DFT results

Calculations on MnSiN2 (Pna2_1) with r²SCAN yield a F_vib(50 K) of 90 meV per atom, a F_vib(100 K) of 90 meV per atom, a F_vib(200 K) of 84 meV per atom, a F_vib(298 K) of 72 meV per atom, a F_vib(600 K) of 6 meV per atom and a F_vib(1000 K) of -134 meV per atom.
Calculations on Sn2Sb2Se5 (P-3m1) with r2SCAN+rVV10 yield a F_vib(50 K) of 17 meV per atom, a F_vib(100 K) of 9 meV per atom, a F_vib(200 K) of -21 meV per atom, a F_vib(298 K) of -63 meV per atom, a F_vib(600 K) of -237 meV per atom and a F_vib(1000 K) of -528 meV per atom.
With r2SCAN+rVV10, we obtain for SnNa6Cl8 (Fm-3m) a F_vib(50 K) of 25 meV per atom, a F_vib(100 K) of 21 meV per atom, a F_vib(200 K) of -1 meV per atom, a F_vib(298 K) of -35 meV per atom, a F_vib(600 K) of -180 meV per atom and a F_vib(1000 K) of -434 meV per atom.
With r²SCAN, we obtain for LiCa4B3N6 (Im-3m) a F_vib(50 K) of 87 meV per atom, a F_vib(100 K) of 86 meV per atom, a F_vib(200 K) of 78 meV per atom, a F_vib(298 K) of 63 meV per atom, a F_vib(600 K) of -17 meV per atom and a F_vib(1000 K) of -175 meV per atom.